Simulation summary

| Formula | Symmetry | Theory | Computed direct band gap [eV] |
|---|---|---|---|
| RbLi2BiCl6 | R-3, rhombohedral | r²SCAN | 4.268 |